Simulation summary

## magnesium oxide, pair made of an O-site vacancy and a Li atom occupying a Mg lattice site
PBE0 results
binding energy E_b (energy released on pairing) for (Li_Mg–V_O)• formed from Li_Mg′ + V_O••: 1.40 eV
binding energy E_b (energy released on pairing) for (Li_Mg–V_O)× formed from Li_Mg′ + V_O•: 0.72 eV
binding energy E_b (energy released on pairing) for (Li_Mg–V_O)′ formed from Li_Mg′ + V_O×: 0.04 eV

## monoclinic zirconia, pair made of a Ta atom occupying a Zr lattice site and a Ca atom occupying a Zr lattice site
HSE06 results
remark: the host may rearrange around Ca_Zr–Ta_Zr(+1); the host may rearrange around Ca_Zr(0)
binding energy E_b (energy released on pairing) for Fermi level at the host's own trapped hole's level: 0.18 eV

## gallium arsenide, pair made of a Se atom occupying an As lattice site and a Se atom occupying an As lattice site
r2SCAN results
binding energy E_b (energy released on pairing) for (Se_As–Se_As)•• formed from Se_As• + Se_As•: -0.27 eV

## α-Al2O3 (R-3c), Hf on Al's site next to Zn on Al's site
r2SCAN results
remark: Hf_Al–Zn_Al(-2) is lower with its parts further apart
binding energy E_b (energy released on pairing) for (Hf_Al–Zn_Al)′′ formed from Hf_Al′ + Zn_Al′: 0.08 eV